When Cs3PS3 [R3m] is calculated with AM05, the cell volume (hexagonal axes) is 769.8 Å³, the number of atoms in the cell is 21 and the volume per atom is 36.66 Å³. We ran r2SCAN on AgAlSO5 [C2/c] and found that its cell volume (Z = 4) is 355.6 Å³. We ran PBE on Cd4SeTe3 [P-4m2] and found that its cell volume is 278.1 Å³ and its number of atoms in the cell is 8. When MgTm6Sb2 [P-62m] is calculated with r2SCAN, the volume of the conventional unit cell (9 atoms) is 246.4 Å³ and the volume per atom is 27.38 Å³.